r2SCAN run on Sr2ScO3 (space group Immm) (remark: with most of the surface rearranged) finished: crystal elongation from the Wulff construction = 1.02, equilibrium morphology flatness = 1.03, largest {hkl} Wulff area fraction = 58 %, weighted surface energy γ̄ (Wulff shape) = 0.314 J m⁻², formation energy E_f of 5 nm NPs = -2.871 eV atom⁻¹
r2SCAN run on Dy4UC4 (space group C2/m) finished: crystal elongation from the Wulff construction = 1.06, equilibrium morphology flatness = 1.155
r2SCAN+rVV10 run on InGe2Bi (space group I-42d) finished: crystal elongation from the Wulff construction = 1, equilibrium morphology flatness = 1.06, Wulff crystal sphericity = 0.96
r2SCAN run on Zr10MnSb5 (space group I422) finished: crystal elongation from the Wulff construction = 1, equilibrium morphology flatness = 1, largest {hkl} Wulff area fraction = 18 %, weighted surface energy γ̄ (Wulff shape) = 1.48 J m⁻², formation energy E_f of 5 nm NPs = -0.465 eV atom⁻¹, Wulff crystal sphericity = 0.97